DFT (PBEsol) run on BeCd4S2Se3 (R3m) finished: elastic constant C13 = 43.48 GPa, elastic constant C33 = 111.8 GPa, elastic constant C44 = 14.86 GPa, ν_H = 0.418, isotropic aggregate V_P = 3.695 km/s, v_t (polycrystal) = 1.386 km/s
DFT (PBEsol) run on CsK3S2 (P-4m2), at the lattice parameters of CsRb3S2 finished: elastic constant C13 = 4.74 GPa, elastic constant C33 = 26.28 GPa, elastic constant C44 = 3.22 GPa, ν_H = 0.292, isotropic aggregate V_P = 2.974 km/s, v_t (polycrystal) = 1.612 km/s
DFT (PBEsol) run on NaBaAgSnS4 (I-4) finished: elastic constant C13 = 26.29 GPa, elastic constant C33 = 47.37 GPa, elastic constant C44 = 13.85 GPa, ν_H = 0.340, isotropic aggregate V_P = 3.732 km/s, v_t (polycrystal) = 1.838 km/s
optB88-vdW run on PtZn3 (P-6m2) finished: elastic constant C13 = 83.88 GPa, elastic constant C33 = 169.8 GPa, elastic constant C44 = 29.35 GPa, ν_H = 0.370, isotropic aggregate V_P = 3.629 km/s, v_t (polycrystal) = 1.649 km/s
DFT (PBEsol) run on LuZnPO (R-3m) finished: elastic constant C13 = 61.21 GPa, elastic constant C33 = 203.8 GPa, elastic constant C44 = 58.18 GPa, ν_H = 0.269, isotropic aggregate V_P = 5.040 km/s, v_t (polycrystal) = 2.835 km/s
DFT (PBEsol) run on BeHg3S4 (I-42m) finished: elastic constant C13 = 58.70 GPa, elastic constant C33 = 85.30 GPa, elastic constant C44 = 31.06 GPa, ν_H = 0.348, isotropic aggregate V_P = 3.762 km/s, v_t (polycrystal) = 1.815 km/s